First-principles data

When lithium substituting for strontium in Ga1 N3 Sr3 (P6₃/m) is calculated with r2SCAN with HSE06 band edges, the ZPL of the conduction-band-to-defect transition (initial charge state 0) is 0.83 eV, the d_FC (electron capture, initial charge state 0) is 0.30 eV, the average vibrational quantum for electron capture by a centre of charge 0 is 44 meV, the lower bound on the HR factor for electron capture at charge 0 is 6.9, the classical barrier for nonradiative electron capture in the 0 charge state is 0.23 eV and the PL band maximum ħω_max for radiative capture of a CBM electron in charge state 0 is 0.52 eV.
We ran r2SCAN with HSE06 band edges on phosphorus substituting for silicon in Mg2 O4 Si1 (Cmc2₁) and found that its zero-phonon transition energy for hole capture by the q = -1 defect is 4.33 eV, its reorganisation energy λ for hole capture by a centre of charge -1 is 1.89 eV, its average phonon energy for hole capture in charge state -1 is 69 meV, its lower limit of the Huang-Rhys parameter for hole capture at q = -1 is 27.5 and its peak photon energy emitted if hole capture by the -1 charge state is radiative is 2.44 eV.
When a magnesium vacancy in double perovskite La₂MgGeO₆ is calculated with r2SCAN with HSE06 band edges (remark: further charges may be stable), the ZPL of the conduction-band-to-defect transition (initial charge state +2) is 4.93 eV, the d_FC (electron capture, initial charge state +2) is 3.48 eV, the average vibrational quantum for electron capture by a centre of charge +2 is 54 meV, the lower bound on the HR factor for electron capture at charge +2 is 64.6, the classical barrier for nonradiative electron capture in the +2 charge state is 0.15 eV and the PL band maximum ħω_max for radiative capture of a CBM electron in charge state +2 is 1.45 eV.
When N on S's site in Mg5CdS6 (C2/m) (site 8j at 0.24 0.17 0.25) is calculated with r2SCAN with HSE06 band edges, the ZPL of the conduction-band-to-defect transition (initial charge state 0) is 2.59 eV, the d_FC (electron capture, initial charge state 0) is 0.80 eV, the average vibrational quantum for electron capture by a centre of charge 0 is 33 meV, the lower bound on the HR factor for electron capture at charge 0 is 24.3, the classical barrier for nonradiative electron capture in the 0 charge state is 0.99 eV and the PL band maximum ħω_max for radiative capture of a CBM electron in charge state 0 is 1.78 eV.
When the strontium self-interstitial in N3 Nb1 Sr2 (C2/c) is calculated with r2SCAN with HSE06 band edges (remark: further charges may be stable), the zero-phonon transition energy for hole capture by the q = +1 defect is 2.29 eV, the reorganisation energy λ for hole capture by a centre of charge +1 is 0.78 eV, the peak photon energy emitted if hole capture by the +1 charge state is radiative is 1.51 eV and the FWHM at room temperature of the luminescence from hole capture by a centre of charge +1 is 0.53 eV.
We ran r2SCAN with HSE06 band edges on Na on Ba's site in Ba3(PO4)2 (R-3m) (site 6c at 0 0 0.21) and found that its ZPL of the conduction-band-to-defect transition (initial charge state 0) is 5.76 eV, its d_FC (electron capture, initial charge state 0) is 1.44 eV, its average vibrational quantum for electron capture by a centre of charge 0 is 71 meV, its lower bound on the HR factor for electron capture at charge 0 is 20.4, its classical barrier for nonradiative electron capture in the 0 charge state is 3.24 eV and its PL band maximum ħω_max for radiative capture of a CBM electron in charge state 0 is 4.32 eV.
When lanthanum substituting for strontium in C1 Cl2 N2 Sr2 (C2/m) is calculated with r2SCAN with HSE06 band edges, the zero-phonon transition energy for hole capture by the q = -1 defect is 4.28 eV, the reorganisation energy λ for hole capture by a centre of charge -1 is 1.23 eV, the average phonon energy for hole capture in charge state -1 is 85 meV, the lower limit of the Huang-Rhys parameter for hole capture at q = -1 is 14.5, the classical barrier for nonradiative hole capture in charge state -1 is 1.88 eV and the peak photon energy emitted if hole capture by the -1 charge state is radiative is 3.05 eV.
We ran r2SCAN with HSE06 band edges on lithium substituting for magnesium in F5 Ga1 Mg1 (C222₁) (remark: further charges may be stable) and found that its ZPL of the conduction-band-to-defect transition (initial charge state 0) is 5.20 eV, its d_FC (electron capture, initial charge state 0) is 2.19 eV, its average vibrational quantum for electron capture by a centre of charge 0 is 45 meV, its lower bound on the HR factor for electron capture at charge 0 is 49.1, its classical barrier for nonradiative electron capture in the 0 charge state is 1.03 eV and its PL band maximum ħω_max for radiative capture of a CBM electron in charge state 0 is 3.01 eV.
We ran r2SCAN with HSE06 band edges on niobium substituting for tungsten in triclinic La₂W₂O₉ (site 2i at 0.34 0.35 0.8) and found that its ZPL of the conduction-band-to-defect transition (initial charge state 0) is 3.44 eV, its d_FC (electron capture, initial charge state 0) is 1.21 eV, its average vibrational quantum for electron capture by a centre of charge 0 is 50 meV, its lower bound on the HR factor for electron capture at charge 0 is 24.2, its classical barrier for nonradiative electron capture in the 0 charge state is 1.02 eV and its PL band maximum ħω_max for radiative capture of a CBM electron in charge state 0 is 2.23 eV.
We ran r2SCAN with HSE06 band edges on carbon substituting for oxygen in Cu1 Li1 O1 (I4/mmm) and found that its zero-phonon transition energy for hole capture by the q = -1 defect is 1.28 eV, its reorganisation energy λ for hole capture by a centre of charge -1 is 0.21 eV, its average phonon energy for hole capture in charge state -1 is 44 meV, its lower limit of the Huang-Rhys parameter for hole capture at q = -1 is 4.8, its classical barrier for nonradiative hole capture in charge state -1 is 1.37 eV and its peak photon energy emitted if hole capture by the -1 charge state is radiative is 1.07 eV.
We ran r2SCAN with HSE06 band edges on O vacancy in Lu2Sn2O7 (Fd-3m) (site 48f at 0.41 0.12 0.12) (remark: further charges may be stable) and found that its zero-phonon transition energy for hole capture by the q = 0 defect is 2.34 eV, its reorganisation energy λ for hole capture by a centre of charge 0 is 1.14 eV, its average phonon energy for hole capture in charge state 0 is 45 meV, its lower limit of the Huang-Rhys parameter for hole capture at q = 0 is 25.6, its classical barrier for nonradiative hole capture in charge state 0 is 0.32 eV and its peak photon energy emitted if hole capture by the 0 charge state is radiative is 1.20 eV.
When a boron vacancy in B2 Cd2 O5 (P1̄) (site 2i at 0.32 0.87 0.18) is calculated with r2SCAN with HSE06 band edges, the zero-phonon transition energy for hole capture by the q = -1 defect is 2.31 eV, the reorganisation energy λ for hole capture by a centre of charge -1 is 1.17 eV, the classical barrier for nonradiative hole capture in charge state -1 is 0.28 eV and the peak photon energy emitted if hole capture by the -1 charge state is radiative is 1.14 eV.
When sulfur substituting for phosphorus in Ca3 P14 Si8 (P2₁/c) (site 4e at 0.41 0.1 0.29) is calculated with r2SCAN with HSE06 band edges (remark: further charges may be stable), the zero-phonon transition energy for hole capture by the q = -1 defect is 0.97 eV, the reorganisation energy λ for hole capture by a centre of charge -1 is 0.43 eV, the average phonon energy for hole capture in charge state -1 is 29 meV, the lower limit of the Huang-Rhys parameter for hole capture at q = -1 is 14.8, the classical barrier for nonradiative hole capture in charge state -1 is 0.17 eV and the peak photon energy emitted if hole capture by the -1 charge state is radiative is 0.54 eV.
We ran r2SCAN+rVV10 with HSE06 band edges on a praseodymium antisite on the cesium site in Cs3 Pm1 Pr2 S6 (C2/m) (site 2a at 0 0 0) (remark: further charges may be stable) and found that its zero-phonon transition energy for hole capture by the q = +1 defect is 2.45 eV, its reorganisation energy λ for hole capture by a centre of charge +1 is 0.50 eV, its average phonon energy for hole capture in charge state +1 is 23 meV, its lower limit of the Huang-Rhys parameter for hole capture at q = +1 is 21.5, its classical barrier for nonradiative hole capture in charge state +1 is 1.89 eV and its peak photon energy emitted if hole capture by the +1 charge state is radiative is 1.95 eV.
When a magnesium vacancy in ordered Mg₀.₅Hg₀.₅S (P3m1) is calculated with r2SCAN with HSE06 band edges (remark: further charges may be stable), the ZPL of the conduction-band-to-defect transition (initial charge state -1) is 0.92 eV, the d_FC (electron capture, initial charge state -1) is 0.58 eV, the average vibrational quantum for electron capture by a centre of charge -1 is 27 meV, the lower bound on the HR factor for electron capture at charge -1 is 21.2 and the classical barrier for nonradiative electron capture in the -1 charge state is 0.05 eV.
When tantalum substituting for molybdenum in Mo1 O3 (Pna2₁) is calculated with r2SCAN with HSE06 band edges, the ZPL of the conduction-band-to-defect transition (initial charge state 0) is 2.16 eV and the average vibrational quantum for electron capture by a centre of charge 0 is 64 meV.
When Zr on La's site in beta-La2WO6 (P212121) (site 4a at 0.07 0.08 0.92) is calculated with r2SCAN with HSE06 band edges (remark: further charges may be stable), the ZPL of the conduction-band-to-defect transition (initial charge state +2) is 3.69 eV, the d_FC (electron capture, initial charge state +2) is 1.40 eV, the average vibrational quantum for electron capture by a centre of charge +2 is 50 meV, the lower bound on the HR factor for electron capture at charge +2 is 27.9, the classical barrier for nonradiative electron capture in the +2 charge state is 0.94 eV and the PL band maximum ħω_max for radiative capture of a CBM electron in charge state +2 is 2.30 eV.
When nitrogen substituting for selenium in beta-LiAsSe₂ (site 4a at 0.26 0.29 0.28) is calculated with r2SCAN with HSE06 band edges, the ZPL of the conduction-band-to-defect transition (initial charge state 0) is 0.82 eV, the d_FC (electron capture, initial charge state 0) is 0.65 eV, the average vibrational quantum for electron capture by a centre of charge 0 is 22 meV, the lower bound on the HR factor for electron capture at charge 0 is 30.0 and the classical barrier for nonradiative electron capture in the 0 charge state is 0.01 eV.
When lithium substituting for magnesium in ordered Mg₀.₈Cd₀.₂S (I4̄m2) (site 4e at 0 0 0.4) is calculated with r2SCAN with HSE06 band edges, the ZPL of the conduction-band-to-defect transition (initial charge state 0) is 2.69 eV, the d_FC (electron capture, initial charge state 0) is 0.87 eV, the average vibrational quantum for electron capture by a centre of charge 0 is 32 meV, the lower bound on the HR factor for electron capture at charge 0 is 27.0, the classical barrier for nonradiative electron capture in the 0 charge state is 0.96 eV and the PL band maximum ħω_max for radiative capture of a CBM electron in charge state 0 is 1.82 eV.
We ran r2SCAN with HSE06 band edges on a gallium vacancy in Ca1 Ga2 Se4 (Fddd) (site 32h at 0.08 0.3 0.25) (remark: further charges may be stable) and found that its ZPL of the conduction-band-to-defect transition (initial charge state -2) is 1.19 eV, its d_FC (electron capture, initial charge state -2) is 0.48 eV, its average vibrational quantum for electron capture by a centre of charge -2 is 21 meV, its lower bound on the HR factor for electron capture at charge -2 is 23.1, its classical barrier for nonradiative electron capture in the -2 charge state is 0.26 eV and its PL band maximum ħω_max for radiative capture of a CBM electron in charge state -2 is 0.71 eV.
When Co on Ga's site in beta-Ga2O3 (C2/m) (site 4i at 0.34 0 0.19) is calculated with r2SCAN with HSE06 band edges, the ZPL of the conduction-band-to-defect transition (initial charge state +1) is 2.77 eV, the d_FC (electron capture, initial charge state +1) is 0.64 eV, the average vibrational quantum for electron capture by a centre of charge +1 is 78 meV, the lower bound on the HR factor for electron capture at charge +1 is 8.2, the classical barrier for nonradiative electron capture in the +1 charge state is 1.75 eV and the PL band maximum ħω_max for radiative capture of a CBM electron in charge state +1 is 2.12 eV.
We ran r2SCAN with HSE06 band edges on a bismuth vacancy in rhombohedral BiAlO₃ and found that its ZPL of the conduction-band-to-defect transition (initial charge state -2) is 3.42 eV, its d_FC (electron capture, initial charge state -2) is 1.14 eV, its average vibrational quantum for electron capture by a centre of charge -2 is 56 meV, its lower bound on the HR factor for electron capture at charge -2 is 20.3, its classical barrier for nonradiative electron capture in the -2 charge state is 1.14 eV and its PL band maximum ħω_max for radiative capture of a CBM electron in charge state -2 is 2.28 eV.
When a hydrogen vacancy in C₁₈H₁₅CrNO₃ (P1̄) (site 2i at 0.18 0.81 0.85) is calculated with r2SCAN+rVV10 with HSE06 band edges (remark: further charges may be stable), the zero-phonon transition energy for hole capture by the q = -1 defect is 3.20 eV, the reorganisation energy λ for hole capture by a centre of charge -1 is 0.67 eV, the average phonon energy for hole capture in charge state -1 is 132 meV, the classical barrier for nonradiative hole capture in charge state -1 is 2.41 eV, the peak photon energy emitted if hole capture by the -1 charge state is radiative is 2.54 eV and the FWHM at room temperature of the luminescence from hole capture by a centre of charge -1 is 0.70 eV.
We ran r2SCAN with HSE06 band edges on a hydrogen interstitial defect in Li1 Nb1 O2 (P6₃/mmc) and found that its zero-phonon transition energy for hole capture by the q = 0 defect is 1.50 eV, its reorganisation energy λ for hole capture by a centre of charge 0 is 0.39 eV, its average phonon energy for hole capture in charge state 0 is 72 meV, its lower limit of the Huang-Rhys parameter for hole capture at q = 0 is 5.4, its classical barrier for nonradiative hole capture in charge state 0 is 0.80 eV and its peak photon energy emitted if hole capture by the 0 charge state is radiative is 1.12 eV.